{"compound": "Ba3ZrTi2O9", "space_group": "Amm2", "system": "at 12 GPa", "method": "evGW0@r2SCAN", "calculated smallest direct gap [eV]": 4.161}
{"compound": "C₁₆H₁₄FeN₆S₄", "space_group": "P1̄", "method": "r2SCAN+rVV10", "net moment [μB/atom]": 0.10}
{"compound": "barium hexafluoronickelate(IV)", "space_group": "R3̄m", "system": "(112̄0) slab, 7.3 Å film", "method": "HSE06", "calculated band gap [eV]": 4.25}
{"compound": "Tm₃Pt₂Ga₉", "space_group": "Immm", "method": "r2SCAN", "states at the Fermi level [per eV per atom]": 0.27}
{"compound": "RbKSc₂Br₈", "space_group": "R3̄", "method": "r2SCAN+rVV10", "volume [Å³/atom]": 36.3}
{"compound": "La₂Ni₃AgSi₄", "space_group": "P4̄m2", "method": "r2SCAN", "states at the Fermi level per eV per atom of its element (La 5d)": 0.57, "states at the Fermi level per eV per atom of its element (La 4f)": 0.076, "states at the Fermi level per eV per atom of its element (Ni 3d)": 0.47, "states at the Fermi level per eV per atom of its element (Ag 4d)": 0.098, "states at the Fermi level per eV per atom of its element (Si 3p)": 0.34}
{"compound": "Ag₃Zn", "space_group": "P4/mmm", "method": "r2SCAN", "permittivity at 633 nm (ε1)": -21, "permittivity at 633 nm (ε2)": 3.2}
{"compound": "Ba₂Pt₂SnSbGe₄", "space_group": "Amm2", "method": "TASK", "remark": "doubtful: the average over energy may be far from the value at the Fermi level itself, and can even change the other way", "density of states within about 0.4 eV of the Fermi level [states/eV per atom]": 0.301}